ZrTaAs (space group Pnma, #62) by r²SCAN -> maximum ρλ over the transport axes 27.5 ×10⁻¹⁶ Ω m²
MgCr2Ge4O12 (space group C2, #5) by r²SCAN+U and HSE06 (remark: signs depend on the cell's orientation) -> d14 -0.3 pC/N, d16 -1.8 pC/N, d21 -10.7 pC/N, d22 4.9 pC/N, d23 8.4 pC/N, d25 4.4 pC/N
K2Mg(SeO3)2 (space group R-3m) by r²SCAN shifted to the HSE06 gap -> static index of refraction (electronic only) 1.74, ε_∞ 3.04, real part of the complex refractive index at 589 nm 1.77, birefringence in the long-wavelength limit 0.158, Δn(589 nm) 0.170, Abbe value 44
AgSbF6 (space group Ia-3, #206), mobile holes (h⁺) by r²SCAN+SOC (remark: The holes are so heavy that they may hop rather than move in bands, which the calculation assumes) -> peak relaxation-time-normalized power factor at 300 K 5.4 ×10¹⁰ W/(m K² s), peak relaxation-time-normalized power factor at 600 K 4.8 ×10¹⁰ W/(m K² s), peak relaxation-time-normalized power factor at 900 K 4.1 ×10¹⁰ W/(m K² s)
MoRu3Co2 (space group P-6m2, #187) by HSE -> DOS within ~0.2 eV of E_F 0.598 states/eV per atom, near-E_F spin polarization -23.78 %, largest on-site spin moment 2.373 Bohr magnetons
CaC2S2O6F6 (space group R-3, #148) by r²SCAN+SOC -> VB spin splitting 0.00 meV, spin-splitting parameter α of the valence band 0.00 eV Å, spin-orbit-induced spin splitting in the conduction band 0.00 meV, linear spin-splitting coefficient of the conduction band 0.00 eV Å
InAlF6 (space group P-31c, #163) by r²SCAN -> G 40.8 GPa, elastic modulus 95.0 GPa, Poisson coefficient 0.16, ρ 4.42 g cm⁻³, B 44.5 GPa, universal anisotropy factor A_U 1.3
Ti3SnO8 (space group Immm, #71), (001) surface, 2 O termination above Ti3SnO4 by r²SCAN -> surface energy σ 0.8 J/m²
PtIn6Ga2O8 (space group Fm-3m, #225) by r²SCAN -> Fröhlich α (electrons) 0.472, electron polaron binding energy 27 meV, effective mass of the electron polaron 0.15 m_e, valence-band Fröhlich constant 3.29, polaron binding energy E_p (holes) 199 meV, average LO phonon energy 58 meV
Hg2STe (space group I-42d, #122), (110) surface, d_slab = 8.8 Å by N12-SX -> valence band maximum below the vacuum level 5.4 eV
Sn5C4Si (space group Cm) by BEEF-vdW -> DOS within ~0.2 eV of E_F 0.131 states/eV per atom
MgGeN2 (space group I-42d, #122), Al incorporated on the Ge sublattice by r²SCAN with HSE06 band edges (remark: further charges may be stable) -> charge-state transition level (0/-1) referenced to the VBM 0.82 eV, charge-state transition level (0/-1) under the CBM 3.14 eV
CaPdNiP2 (space group I-4m2, #119) by LDA -> V/N 15 Å^3/atom
CdI2-type SiS2 (space group P-3m1, #164) by r²SCAN+rVV10 -> LTC in the direction of easiest heat flow at 300 K from the phonon Boltzmann equation at the r2SCAN level 35.53 W/m-K
SrMgZrVO6 (space group F-43m, #216) by PET-OMat-S (machine-learned potential) (remark: without LO-TO splitting) -> highest optical phonon frequency at Γ 843 cm-1
BiI2Cl (space group C2/m, #12) by r²SCAN+rVV10 -> nearest-neighbour Bi–Cl distance 2.76 angstrom, nearest-neighbour Bi–I distance 3.06 angstrom
β-Ga2O3, interstitial O by PBE0 -> charge-state transition level (+1/0) referenced to the VBM 1.84 eV, charge-state transition level (0/-2) referenced to the VBM 3.69 eV
RbHgF (space group P4/nmm, #129) by r²SCAN+rVV10 shifted to the HSE06 gap -> n_o(589 nm) 3.60, refractive index at 589 nm for light polarized along c 2.16
La2U2Se7 (space group Imm2, #44) by r²SCAN+rVV10 -> magnitude of m_s(U) with SOC 1.87 Bohr magnetons, net spin magnetic moment including spin–orbit interaction 3.80 μB per formula unit
Ce3RhPt2InPb2 (space group Amm2, #38) by r²SCAN -> nearest-neighbour Rh–In distance 2.78 angstrom, nearest-neighbour Rh–Pb distance 2.82 angstrom, nearest-neighbour Pt–In distance 2.90 angstrom, nearest-neighbour Ce–Pt distance 3.04 angstrom
Sr2CoTeO6 (space group P21/c, #14) by r²SCAN+U -> nearest-neighbour Te–O distance 1.93 angstrom, nearest-neighbour Co–O distance 2.10 angstrom, nearest-neighbour Sr–O distance 2.53 angstrom
Y2Pd5Zn2In (space group P4/mbm, #127) by r²SCAN -> absorption cross section per unit volume of a small sphere in water from 400 to 700 nm 22 μm²/μm³, absorption cross section per unit volume of a small sphere in water from 700 to 1350 nm 4.7 μm²/μm³
Mg2FeO4 (space group Cmmm), at 600 K by r²SCAN+U -> median group velocity of heat-carrying phonons along the direction of lowest thermal conductivity 3.3 km s⁻¹, τ_median of heat carriers along the axis of smallest κ 2.8 ps
ZrRhNiGa (space group F-43m) by HSE -> minimum optical phonon frequency ω_min at the Γ point (imaginary modes negative) 101.0 cm-1
tetragonal PtO, interstitial Br atom by r²SCAN -> ΔV on adding one Br atom 27.6 Å3, total magnetic moment of the cell with one extra Br atom relative to the pristine cell 0.00 Bohr magnetons
Al2AmS4 (space group Cccm) by HSE -> computed band gap E_g 2.3 eV
NbVMo4 (space group Cmmm, #65) by HISS -> computed band gap E_g 0.0 eV
CaInSeS (space group R3m) by PET-MAD-S 1.6 (machine-learned potential) -> minimum optical phonon frequency ω_min at the Γ point (imaginary modes negative) 66.41 cm-1
SrLa2Se4 (space group Fd-3m, #227) by r²SCAN -> minimum optical phonon frequency ω_min at the Γ point (imaginary modes negative) 36.04 cm-1, average high-frequency dielectric constant 4.828, n_avg (long-wavelength limit, mean over directions) 2.197, birefringence (n_e − n_o) 0.000
Ca2Co2O5 (space group Ima2) by GGA-PBEsol (remark: not the ground state) -> E_form -1.9 eV/atom
chalcopyrite AgAlTe2(101) covered by cubic LaP(100) by r²SCAN+rVV10 with HSE06 band edges -> valence band discontinuity ΔE_v (positive if higher in LaP) 0.58 eV, conduction band discontinuity ΔE_c (positive if higher in LaP) -1.31 eV
La2GaAl5 (space group Amm2, #38) by r²SCAN (remark: metallic, and in good metals electrons carry most of the heat) -> ratio of bulk to shear moduli (K/G) 1.53, P-wave velocity V_P 5.23 km s⁻¹, shear sound velocity 3.09 km s⁻¹, average elastic wave velocity v_m 3.42 km s⁻¹, Debye temperature 362 K, minimum lattice contribution to the thermal conductivity 0.80 W/m-K